Simulation summary

Formula & Space group & Functional & Result \\
\hline
Si$_{2}$BAs & I-42d & DFT (r2SCAN) & volume of the unit cell (16 atoms) 259.7 Å³ \\
Sc-Ti-Co compound Sc$_{3}$TiCo$_{4}$ & Im-3m & DFT (r2SCAN) & volume of the unit cell (Z = 2) 238.6 Å³; volume per atom 14.91 Å³ \\
BN & P-6m2 & r2SCAN+rVV10 & volume of the unit cell 35.24 Å³; number of formula units Z 2 \\
iron mononitride & I4/mmm & PET-OMat-S (machine-learned potential) & volume of the unit cell 32.84 Å³; number of formula units Z 2; volume per atom 8.209 Å³ \\